DFT results

| Formula | Space group | Theory | Result |
|---|---|---|---|
| MnLi5O4 | Aea2, #41 | PBE+U | volume of the conventional unit cell 400.0 Å³; number of atoms in the cell 40 |
| Al2Nb3TiC2 | P-3m1, #164 | DFT-PBE | volume of the conventional unit cell (16 atoms) 231.0 Å³; volume per atom 14.44 Å³ |
| AlTaB | Cmcm, #63 | r²SCAN+SOC | volume of the conventional unit cell 149.1 Å³; number of formula units Z 4 |
| antifluorite K2Te | - | PET-OMAD-S+D3(BJ) (machine-learned potential) | volume of the conventional unit cell 494.7 Å³; number of atoms in the cell 12 |
| Al3GaP3As | P3m1, #156 | r²SCAN+D3(BJ) | volume of the conventional unit cell 166.3 Å³; number of formula units Z 1 |
| AlFeZn4O7 | P2/m, #10 | r²SCAN+U | volume of the conventional unit cell 440.4 Å³; number of formula units Z 2 |
| CaGeP2 | I-42d, #122 | DFT-r2SCAN | volume of the conventional unit cell 368.5 Å³; number of atoms in the cell 16; volume per atom 23.03 Å³ |
| BiNiLi | P-62m, #189 | DFT-r2SCAN | volume of the conventional unit cell 163.1 Å³; number of formula units Z 3 |
| HfPbBa2O6 | Fm-3m, #225 | DFT-r2SCAN | volume of the conventional unit cell (40 atoms) 604.4 Å³ |
| Ir2Ta4N | Fd-3m, #227 | DFT-r2SCAN | volume of the conventional unit cell (Z = 16) 1681 Å³ |
| Zn3Ag6Ba2 | P-62m, #189 | DFT-r2SCAN | volume of the conventional unit cell 256.5 Å³; number of atoms in the cell 11; volume per atom 23.32 Å³ |
| ZrBaGeO5 | C2/c, #15 | DFT-r2SCAN | volume of the conventional unit cell 481.0 Å³; number of atoms in the cell 32 |